crystal & space group & theory & result \\
\hline
Li3PbF7 & Cm & r2SCAN & volume of the conventional unit cell 250.8 Å³; number of formula units Z 2; volume per atom 11.40 Å³ \\
tetragonal Ba2NdAg2 & P4/mbm & PBEsol & unit cell volume 329.9 Å³; number of atoms in the cell 10; volume per atom 32.99 Å³ \\
tetragonal La2Zn4Ga3Si & P-4m2 & r2SCAN & unit cell volume 192.9 Å³; number of formula units Z 1 \\
tetragonal HfZrTi2Fe2Ru2 & P-4m2 & PBEsol & unit-cell volume 117.4 Å³; number of atoms in the cell 8; volume per atom 14.67 Å³ \\
orthorhombic AgMg2InS4 & Pmn21 & r2SCAN & conventional cell volume 378.6 Å³; number of atoms in the cell 16 \\
monoclinic Ta4CN3 & Pm & HSE06 & cell volume (Z = 1) 94.05 Å³; volume per atom 11.76 Å³ \\
CaAuP & Cmcm & LDA & cell volume (12 atoms) 236.1 Å³; volume per atom 19.68 Å³ \\
Mg2BeS2Te & Cmc21 & HSE06 & cell volume (24 atoms) 539.5 Å³ \\
rhombohedral Bi2ZnCoO6 & R3 & r²SCAN+U & unit cell volume (hexagonal axes, Z = 3) 356.4 Å³ \\
orthorhombic LaTe3 & Cmcm & PBE+D3(BJ) & unit cell volume 498.1 Å³; number of formula units Z 4; volume per atom 31.13 Å³ \\
EuPO4 & I41/amd & r2SCAN & unit cell volume 303.8 Å³; number of atoms in the cell 24 \\
Ti3NbMn4 & Fmmm & PBEsol & unit cell volume 831.9 Å³; number of formula units Z 8; volume per atom 13.00 Å³ \\
breithauptite (SbNi) & - & PBEsol & unit cell volume (4 atoms) 67.34 Å³ \\
tetragonal NaBiHf2O6 & I-42m & PBEsol & conventional cell volume (20 atoms) 259.7 Å³ \\
rhombohedral AsSbSeTe2 & R3m & PBE+D3(BJ) & unit cell volume (hexagonal axes) 412.4 Å³; number of atoms in the cell 15; volume per atom 27.49 Å³ \\
tetragonal K2TaNbO6 & P4/mmm & LAK & volume of the conventional unit cell (10 atoms) 129.6 Å³; volume per atom 12.96 Å³ \\
monoclinic Ta3NbV4O20 & Pm & r2SCAN & conventional cell volume 460.6 Å³; number of formula units Z 1; volume per atom 16.45 Å³ \\
monoclinic LuOF & P21/c & r²SCAN+rVV10 & unit cell volume (Z = 4) 157.9 Å³; volume per atom 13.16 Å³ \\
trigonal Pu2O2S & P-3m1 & MACE-MPA-0 (machine-learned potential) & unit cell volume (5 atoms) 86.75 Å³ \\
orthorhombic TiIrPtCo & Pmmm & HSE06 & volume of the unit cell (Z = 1) 53.46 Å³; volume per atom 13.37 Å³ \\
monoclinic TiHf2S2Se4 & C2 & r²SCAN+rVV10 & volume of the unit cell 421.3 Å³; number of atoms in the cell 18; volume per atom 23.41 Å³ \\
monoclinic PdAgGa2 & C2/m & r2SCAN & unit-cell volume (160 atoms) 2637 Å³ \\
Pb2SiGe3 & P3m1 & PBE & conventional cell volume 340.6 Å³; number of formula units Z 2 \\
trigonal TiSSe & P3m1 & PBE+D3(BJ) & unit cell volume (Z = 1) 57.96 Å³ \\
hexagonal Rb2HfO3 & P63/mcm & PBE & unit cell volume (Z = 2) 220.6 Å³ \\
hexagonal W3ZrS8 & P-6m2 & LDA & volume of the unit cell 212.9 Å³; number of formula units Z 1 \\
tetragonal CaGa2Po4 & I422 & r2SCAN & unit cell volume (Z = 2) 477.9 Å³ \\
hexagonal Pd2Sn & P63/mmc & r2SCAN & volume of the unit cell 100.9 Å³; number of formula units Z 2 \\
trigonal ZnAt2 & P-3m1 & rVV10 & cell volume V 107.1 Å³; number of atoms in the cell 3 \\
hexagonal WMoTe4 & P-6m2 & HSE06 & cell volume 162.6 Å³; number of formula units Z 1 \\
Cs3RbPd2Te3Se & P1 & r2SCAN & conventional cell volume 366.7 Å³; number of formula units Z 1 \\
alpha-quartz SiO2 & P3221 & MACE-MPA-0 (machine-learned potential) & conventional cell volume 120.3 Å³; number of formula units Z 3; volume per atom 13.37 Å³ \\